compound  symmetry  method  result
W$_{2}$VSi$_{6}$  C2/m, No. 12  PBEsol  unit cell volume (18 atoms) 237.6 Å³
MgAl2Se4  Ama2  MACE-MPA-0 (machine-learned potential)  unit cell volume 733.0 Å³; number of atoms in the cell 28; volume per atom 26.18 Å³
Pb$_{2}$TeSe$_{6}$  C2/m, No. 12  MACE-MPA-0 (machine-learned potential)  volume of the unit cell (Z = 2) 522.9 Å³
B2 cobalt aluminide  -  optB88-vdW  conventional cell volume 23.47 Å³; number of atoms in the cell 2
As$_{4}$N$_{3}$F$_{3}$  C2/m, No. 12  PBE  unit cell volume 282.2 Å³; number of formula units Z 2; volume per atom 14.11 Å³
Mn$_{2}$BiTe  Pmma, No. 51  r2SCAN  volume of the conventional unit cell (Z = 2) 195.4 Å³
rhombohedral silver tantalate  R3c, No. 161  optB86b-vdW  cell volume V (hexagonal axes, Z = 6) 365.4 Å³
Zn$_{3}$CoTe$_{5}$  P3, No. 143  r2SCAN+rVV10  volume of the unit cell (72 atoms) 1897 Å³